Computed values

Within MS-B86bl, CsCO (space group I4/mmm, no. 139) is found to have a volume of the unit cell (Z = 4) of 282.3 Å³.
Within DFT (PBEsol), NbMoRhAl5 (space group Pmm2) is found to have a volume of the unit cell (Z = 1) of 120.1 Å³ and a volume per atom of 15.01 Å³.
V4CrFe (space group P4/mmm, no. 123) was studied in r2SCAN meta-GGA, where its volume of the unit cell (Z = 1) equals 73.44 Å³.
Within r2SCAN meta-GGA, CdCrSnS4 (space group Imma, no. 74) is found to have a volume of the unit cell of 603.7 Å³ and a number of atoms in the cell of 28.
rock salt CsH (space group Fm-3m, no. 225) was studied in DFT-LDA, where its volume of the unit cell (Z = 4) equals 226.6 Å³.
Li2Ti3VO8 (space group P4_332, no. 212) was studied in r2SCAN meta-GGA (remark: not the ground state), where its volume of the unit cell equals 583.7 Å³, its number of formula units Z equals 4 and its volume per atom equals 10.42 Å³.
HfSiO4 (space group Imm2, no. 44) was studied in r2SCAN meta-GGA, where its volume of the unit cell (Z = 4) equals 560.9 Å³.
MgCdAs4 (space group F222, no. 22) was studied in DFT-LDA, where its volume of the unit cell equals 559.1 Å³ and its number of atoms in the cell equals 24.
Nb2Co3Cu (space group R-3m, no. 166) was studied in r2SCAN meta-GGA (remark: doubtful: the cells may be in different spin or electronic states, so their differences needn't come from the stated change), where its volume of the unit cell (hexagonal axes, Z = 3) equals 228.0 Å³.
Rb2LaBiTe3S (space group Pm, no. 6) was studied in DFT-LDA, where its volume of the unit cell (8 atoms) equals 282.6 Å³.
Within r2SCAN meta-GGA, Ca3Ir2Zn3 (space group Cmcm) is found to have a volume of the unit cell of 681.0 Å³ and a number of atoms in the cell of 32.
Within r2SCAN meta-GGA, HfZr3Ir4As4 (space group P-43m, no. 215) is found to have a volume of the unit cell (12 atoms) of 228.9 Å³.
PbO (space group P2_13, no. 198) was studied in CHGNet 0.3.0 (machine-learned potential), where its volume of the unit cell (8 atoms) equals 164.5 Å³ and its volume per atom equals 20.56 Å³.
LuHfZr2N (space group P4/mmm, no. 123) was studied in r2SCAN meta-GGA, where its volume of the unit cell (5 atoms) equals 96.73 Å³.
TaTiMoPd (space group P4mm, no. 99) was studied in DFT (PBEsol), where its volume of the unit cell (4 atoms) equals 63.22 Å³.
Ho3GaSe2 (space group Immm, no. 71) was studied in r2SCAN meta-GGA, where its volume of the unit cell (Z = 2) equals 287.4 Å³ and its volume per atom equals 23.95 Å³.